EuSc₃B₄O₁₂ (C2/c) by r2SCAN meta-GGA -> average Bader charge of Eu 2.18 e, average Bader charge of Sc 2.18 e, average Bader charge of B 2.42 e, average Bader charge of O -1.54 e
AgSi<sub>3</sub>As<sub>5</sub> (P2<sub>1</sub>/c) by r2SCAN+rVV10 -> average volume per atom 22.4 Å³/atom
C10H7BF2 (P21/c) by r2SCAN+rVV10 -> electron effective mass 12.00 m_e
Ca<sub>2</sub>HfRh<sub>5</sub>Si<sub>2</sub> (P4/mbm) by r2SCAN meta-GGA -> colour parameter L* 72, color coordinate a* 1, b* 6, CIE 1976 a,b chroma 6
Ag<sub>3</sub>PO<sub>4</sub> (P-43n) by r2SCAN+D3 -> ΔE<sub>f</sub> -1.23 eV/atom; vs experiment: formation enthalpy -1005 kJ/mol (298 K)
Ta<sub>4</sub>NbC<sub>4</sub>(0 0 1) surface (I4/m), film thickness 6.7 Å by DFT (PBEsol) -> surface energy γ 2.08 J m⁻²
CeZnGeH (P3m1) by r2SCAN meta-GGA -> average Bader charge of Ce 1.58 e, average Bader charge of Zn 0.12 e, average Bader charge of Ge -1.15 e, average Bader charge of H -0.55 e
SrCaGeTa<sub>4</sub>Si<sub>7</sub>O<sub>28</sub> (P1) by r2SCAN meta-GGA -> D<sub>calc</sub> 4.35 g/cm3, E<sub>coh</sub> 6.62 eV/atom
Pd2RhTe4 (C2/m) by r2SCAN meta-GGA -> DOS at the Fermi level 0.49 per eV per atom
CmB4O8 (C2/c) by r2SCAN meta-GGA -> total magnetization 6 μB per formula unit, μ_0M_s 0.62 T, spin polarization at E<sub>F</sub> 100 %
Y<sub>4</sub>Rh<sub>9</sub>Ge<sub>5</sub> (R-3m) by r2SCAN meta-GGA -> TCR at 300 K 0.35 % per K, resistivity ρ at T = 77 K 9.1 μΩ-cm, electrical resistivity ρ at 300 K of a 8 nm wire oriented along the most favourable of the three axes 30 μΩ-cm, current-weighted MFP at 300 K 4.1 nm, Drude lifetime τ<sub>D</sub> at T = 300 K 8.5 fs, electronic thermal conductivity LσT at 300 K (Wiedemann–Franz) 15 W/(m·K)
BaMnS3 (C2/c) by r2SCAN meta-GGA -> ΔE<sub>hull</sub> 0.0 meV per atom, E<sub>coh</sub> 4.31 eV/atom, D<sub>calc</sub> 4.27 g/cm3
Sc<sub>2</sub>HfC<sub>2</sub> (R-3m) by r2SCAN meta-GGA -> colour parameter L* 66, color coordinate a* 1, b* -5, CIE 1976 a,b chroma 5
YMoC<sub>2</sub>(1 0 0) surface (Pnma), top layer C, then C and YMo by r2SCAN meta-GGA -> displacement of surface carbon atoms away from the middle of the slab -1.73 Å
Co<sub>16</sub>Ni<sub>13</sub> (I-43m) by r2SCAN with spin–orbit coupling -> net spin magnetization 1.45 T
C<sub>6</sub>H<sub>8</sub>AgBF<sub>4</sub>N<sub>4</sub> (P-1) by r2SCAN+rVV10 -> number of electrons in occupied 4d states per Ag atom 9.8, occupied Ag 4d band center relative to the valence band maximum -2.17 eV, number of electrons in occupied 2p states per B atom 0.8, occupied B 2p band center relative to the valence band maximum -7.42 eV, number of electrons in occupied 2p states per C atom 2.9, occupied C 2p band center relative to the valence band maximum -5.22 eV